DFT results

compound	symmetry	method	remark	result	experiment
CeCs2Ge2O6	#166	r2SCAN+U	-	energy above hull (E$_{hull}$) 17 meV per atom; theoretical density 5.37 g cm⁻³	-
monoclinic AgPbBrCl$_2$	P2$_1$/m	r2SCAN+rVV10	-	energy above hull (E$_{hull}$) 52 meV per atom; cohesive energy (E$_{coh}$) 3.08 eV/atom; theoretical density 5.84 g cm⁻³; DFT+SOC formation energy -0.937 eV/atom	-
RbMnRhCl6	P312	r2SCAN+U+rVV10	-	energy above hull (E$_{hull}$) 36 meV per atom; theoretical density 3.01 g cm⁻³	-
trigonal CsLiNpBr$_6$	P$\bar{3}$1c	r2SCAN+U	-	energy above hull (E$_{hull}$) 30 meV per atom; theoretical density 3.91 g cm⁻³	-
HgZn3S4	Pmn21	DFT-r2SCAN	-	energy above hull (E$_{hull}$) 16 meV per atom; cohesive energy (E$_{coh}$) 2.87 eV/atom; theoretical density 5.19 g cm⁻³; DFT+SOC formation energy -0.784 eV/atom	-
trigonal ordered Hg$_{0.5}$Cd$_{0.5}$S	P3m1	r2SCAN+rVV10	-	energy above hull (E$_{hull}$) 25 meV per atom; cohesive energy (E$_{coh}$) 2.55 eV/atom; theoretical density 6.18 g cm⁻³; DFT+SOC formation energy -0.494 eV/atom	-
trigonal AcZnPuO$_6$	P312	r2SCAN+U	-	energy above hull (E$_{hull}$) 90 meV per atom; theoretical density 7.73 g cm⁻³	-
trigonal CsAgB$_2$Cl$_8$	P$\bar{3}$	r2SCAN+rVV10	-	energy above hull (E$_{hull}$) 12 meV per atom; cohesive energy (E$_{coh}$) 3.57 eV/atom; theoretical density 3.18 g cm⁻³	-
triclinic KPbFe$_2$Cl$_8$	P1	r2SCAN+U+rVV10	-	energy above hull (E$_{hull}$) 69 meV per atom; theoretical density 3.19 g cm⁻³; DFT+SOC formation energy -1.302 eV/atom	-
trigonal HgZnNiF$_6$	P$\bar{3}$1c	r2SCAN+U	-	energy above hull (E$_{hull}$) 22 meV per atom; theoretical density 6.21 g cm⁻³; DFT+SOC formation energy -2.150 eV/atom	-
monoclinic CsZrSe$_2$F	P2$_1$/m	r2SCAN+rVV10	-	energy above hull (E$_{hull}$) 0.0 meV per atom; cohesive energy (E$_{coh}$) 4.87 eV/atom; theoretical density 4.72 g cm⁻³	-
AlMnY3S7	#173	DFT-r2SCAN	-	energy above hull (E$_{hull}$) 12 meV per atom; cohesive energy (E$_{coh}$) 5.27 eV/atom; theoretical density 3.81 g cm⁻³	-
C16H20Mo6N6O22Zn	P-1	r2SCAN+rVV10	-	energy above hull (E$_{hull}$) 155 meV per atom; cohesive energy (E$_{coh}$) 5.11 eV/atom; theoretical density 2.94 g cm⁻³	-
monoclinic CaPb$_2$O$_2$Cl$_2$	C2/m	r2SCAN+rVV10	-	energy above hull (E$_{hull}$) 0.0 meV per atom; cohesive energy (E$_{coh}$) 4.39 eV/atom; theoretical density 5.94 g cm⁻³; DFT+SOC formation energy -1.920 eV/atom	-
rhombohedral scandium orthoaluminate (ScAlO$_3$)	R$\bar{3}$	DFT-r2SCAN	-	energy above hull (E$_{hull}$) 70 meV per atom; cohesive energy (E$_{coh}$) 6.74 eV/atom; theoretical density 3.97 g cm⁻³	ScAlO3 (perovskite, Pnma): density = 4.28 g/cm³
cubic ordered In$_{0.75}$Ga$_{0.25}$Sb	P$\bar{4}$3m	r2SCAN+rVV10	-	energy above hull (E$_{hull}$) 12 meV per atom; cohesive energy (E$_{coh}$) 2.96 eV/atom; theoretical density 5.66 g cm⁻³; DFT+SOC formation energy -0.192 eV/atom	-
C16H12BClN2	P21	r2SCAN+rVV10	-	energy above hull (E$_{hull}$) 208 meV per atom; cohesive energy (E$_{coh}$) 5.36 eV/atom; theoretical density 1.50 g cm⁻³	-
monoclinic K$_2$NaInCl$_6$	P2$_1$/c	r2SCAN+rVV10	-	energy above hull (E$_{hull}$) 0.0 meV per atom; cohesive energy (E$_{coh}$) 3.33 eV/atom; theoretical density 2.71 g cm⁻³	-
monoclinic CoAu$_2$InO$_6$	C2/c	r2SCAN+U	-	energy above hull (E$_{hull}$) 80 meV per atom; theoretical density 9.63 g cm⁻³; DFT+SOC formation energy -0.865 eV/atom	-
monoclinic lanthanum monosilicate (La$_2$SiO$_5$)	C2/c	DFT-r2SCAN	-	energy above hull (E$_{hull}$) 23 meV per atom; cohesive energy (E$_{coh}$) 6.92 eV/atom; theoretical density 5.19 g cm⁻³	-
orthorhombic RbGdCdTe$_3$	Cmcm	r2SCAN+rVV10	-	energy above hull (E$_{hull}$) 0.0 meV per atom; cohesive energy (E$_{coh}$) 3.59 eV/atom; theoretical density 5.76 g cm⁻³; DFT+SOC formation energy -1.258 eV/atom	-
trigonal AgCdRhCl$_6$	P$\bar{3}$1c	DFT-r2SCAN	-	energy above hull (E$_{hull}$) 13 meV per atom; cohesive energy (E$_{coh}$) 2.89 eV/atom; theoretical density 4.28 g cm⁻³	-
monoclinic Sn$_4$PoSe$_3$	Pm	r2SCAN+rVV10	-	energy above hull (E$_{hull}$) 27 meV per atom; cohesive energy (E$_{coh}$) 3.42 eV/atom; theoretical density 6.53 g cm⁻³; DFT+SOC formation energy -0.342 eV/atom	-
trigonal HoErCBr$_2$	P3m1	r2SCAN+rVV10	4f levels left out	energy above hull (E$_{hull}$) 0.0 meV per atom; theoretical density 7.29 g cm⁻³	-